Simulation summary

r2SCAN predicts that orthorhombic PdNaKTe<sub>2</sub> (Cmc2<sub>1</sub>) has a total magnetic moment per formula unit of 0.00 μB. r2SCAN+U predicts that CrCO3 (C2/m) has a total spin moment of 0.00 μB/formula unit. r2SCAN predicts that BaMg2IrH8 (P-3m1) has a magnetic moment of 0.00 μB per formula unit. r2SCAN predicts that orthorhombic Rh<sub>6</sub>Ca<sub>2</sub>SrP<sub>6</sub> (Immm) has a net moment of 0.00 μB/formula unit. r2SCAN+rVV10 gives cubic ZnHf<sub>3</sub>N (Pm-3m) a magnetic moment of 0.00 μB/formula unit. r2SCAN+rVV10 gives cubic WCs<sub>6</sub>O<sub>4</sub>TeF<sub>2</sub> (F-43m) a magnetic moment per formula unit of 0.00 μB. r2SCAN predicts that Fe3NiN (Pm-3m) has a magnetic moment per formula unit of 8.84 μB. HSE06 predicts that olivine magnesium orthogermanate has a magnetic moment of 0.00 μB per formula unit. r2SCAN gives SrV3O6 (R3m) (remark: another spin order may be lower) a magnetic moment of 4.99 μB/formula unit. r2SCAN+rVV10 gives monoclinic Bi<sub>5</sub>K<sub>11</sub>O<sub>11</sub> (Cm) a total spin moment of 0.00 μB per formula unit. r2SCAN predicts that orthorhombic FeTi (Cmmm) has a total magnetic moment of 0.4 μB per formula unit. r2SCAN predicts that hexagonal In<sub>3</sub>TiZr<sub>5</sub> (P6<sub>3</sub>/mcm) has a total spin moment of 0.00 μB/formula unit. r2SCAN predicts that tetragonal Fe<sub>2</sub>CuInS<sub>4</sub> (I-42m) has a total spin moment of 0.00 μB per formula unit. HSE06+D3 predicts that trigonal Cu<sub>5</sub>TeS<sub>4</sub> (P-3m1) has a net magnetisation of 0.07 μB per formula unit. r2SCAN predicts that orthorhombic Be<sub>3</sub>Co (Pmmn) has a total magnetic moment per formula unit of 0.78 Bohr magnetons. r2SCAN predicts that hexagonal SnNi<sub>2</sub>Te<sub>2</sub> (P6<sub>3</sub>/mmc) has a magnetic moment of 0.00 μB per formula unit.